Computed values

ScYNa2Se4 [P2/m, no. 10], neutral vacancy on the Sc sublattice (VSc), 32-atom cell, μi = μi(pure element) by r2SCAN+D3(BJ) -> E_form 8.7 eV
CrW3CN3 [P3m1, no. 156], neutral Cr on the W site (CrW) (site 2 of 3), 32-atom cell, μi = μi(pure element) by r²SCAN -> E_form -0.1 eV
AlZr2Mg [P4/mmm, no. 123], neutral vacancy on the Al sublattice (VAl), 36-atom cell, μi = μi(pure element) by PBEsol -> E_form 3.2 eV
SnHgYb [P63mc, no. 186], neutral vacancy on the Hg sublattice (VHg), Hg-rich limit by r²SCAN -> E_form 0.5 eV
In2Ni6C [P4/mmm, no. 123], neutral interstitial N atom (N_i), 36-atom cell, μi = μi(pure element) by MACE-MPA-0 (machine-learned potential) (remark: doubtful: the cell's symmetry or starting geometry may have kept it from a lower structure) -> E_form 2.0 eV
Ag3Au12Pd [P4/mmm, no. 123], neutral Ag on the Au site (AgAu) (site 4 of 5), 32-atom cell, μi = μi(pure element) by PET-OMat-S (machine-learned potential) -> E_form -0.1 eV
Al5In2P4As3 [R3m, no. 160], neutral vacancy on the In sublattice (VIn) (site 2 of 2), 42-atom cell, μi = μi(pure element) by MS1 (remark: doubtful: it includes the strain energy of another functional's geometry) -> E_form 2.5 eV
WNa6P4 [P63mc, no. 186], neutral vacancy on the Na sublattice (VNa), Wyckoff 6c, x = 0.15, y = 0.85, z = 0, sodium-rich by r²SCAN -> E_form 2.0 eV
Sn2Ti6O [P-3m1, no. 164], neutral interstitial O (O_i), 27-atom cell, μi = μi(pure element) by HSE06 (remark: doubtful: it includes the strain energy of another functional's geometry) -> E_form -3.2 eV
Be2BaN2 [I4/mcm, no. 140], neutral vacancy on the N sublattice (VN), N-rich limit by r²SCAN -> E_form 4.0 eV
MoB2O4 [I-42d, no. 122], neutral vacancy on the Mo sublattice (VMo), Mo-rich limit by r2SCAN+U -> E_form 2.0 eV
SbVO4 [I41md, no. 109], neutral vanadium on the Sb site, 24-atom cell, μi = μi(pure element) by r²SCAN -> E_form -3.1 eV